DFT results

monoclinic Sr$_{2}$GaBiAs [P2$_{1}$/m] / r2SCAN+rVV10 / volume-normalized absorption cross section of a small nanosphere in water (400–700 nm): 12 μm²/μm³ / volume-normalized absorption cross section of a small nanosphere in water (700–1350 nm): 5.4 μm²/μm³
rhombohedral barium magnesium carbonate (BaMg(CO$_{3}$)$_{2}$) [R$\bar{3}$], hole self-trapping / r2SCAN meta-GGA / self-trapping energy E$_{ST}$: 0.81 eV / level energy relative to the VBM (E − E$_{VBM}$): 2.06 eV / lattice deformation energy: 1.25 eV / activation energy for hopping: 0.32 eV
KCuS [Pnma], interstitial S, in the growth that favours it most / r2SCAN+rVV10 with HSE06 band edges (remark: further charges may be stable) / defect formation energy E^f for a mid-gap Fermi level: 1.61 eV
rhombohedral Sc$_{6}$UO$_{12}$ [R$\bar{3}$] / r2SCAN shifted to the HSE06 gap / n$_{o}$(589 nm): 2.12 / refractive index n$_{c}$ at 589 nm: 2.06